CdHgI4 (space group P-4m2, tetragonal)
functional: PBE+D3
unit-cell volume: 251.8 Å³
number of formula units Z: 1

KHoS2 (space group R-3m)
functional: PET-OMat-S (machine-learned potential)
remark: not the ground state
conventional cell volume (hexagonal axes): 311.2 Å³
number of atoms in the cell: 12

TiAg (space group Pmma, orthorhombic)
functional: r²SCAN
volume of the unit cell (Z = 2): 68.61 Å³

MnCo3Al2 (space group P4/mmm, tetragonal)
functional: PET-OMat-S (machine-learned potential)
volume of the unit cell (Z = 1): 69.57 Å³

rock-salt GeTe
functional: GGA-PBE
unit cell volume: 217.1 Å³
number of formula units Z: 4

ilmenite CoTiO3
functional: PET-OMat-S (machine-learned potential)
unit cell volume (hexagonal axes): 316.4 Å³
number of atoms in the cell: 30
volume per atom: 10.55 Å³

Au2HgTl2Bi (space group Fmm2)
functional: r²SCAN
volume of the unit cell (24 atoms): 600.2 Å³

InGa2P3 (space group Cmc21, orthorhombic)
functional: r²SCAN
unit cell volume (Z = 4): 527.1 Å³

RaBe2H6 (space group C2/c)
functional: r²SCAN
unit-cell volume: 398.9 Å³
number of formula units Z: 4

Sc2GaZn (space group Fm-3m)
functional: PET-OMat-S (machine-learned potential)
unit cell volume: 300.7 Å³
number of formula units Z: 4

NiPS (space group P21/c, monoclinic)
functional: r2SCAN+rVV10
unit-cell volume (Z = 4): 172.0 Å³

RbAuC8 (space group P3m1)
functional: r2SCAN+rVV10
conventional cell volume: 160.9 Å³
number of atoms in the cell: 10

tetragonal YNbO4 (space group I41/a)
functional: HSE
volume of the conventional unit cell: 295.4 Å³
number of atoms in the cell: 24

FeCmO3 (space group R3c, rhombohedral)
functional: r2SCAN+U
volume of the conventional unit cell (hexagonal axes, 30 atoms): 355.5 Å³

Ba3TeO6 (space group C2/c, monoclinic)
functional: r²SCAN
volume of the conventional unit cell: 1322 Å³
number of formula units Z: 8

ordered Si1.5Ge0.5C (space group I-4m2, tetragonal)
functional: PET-OMAD-S (machine-learned potential)
volume of the unit cell (12 atoms): 158.3 Å³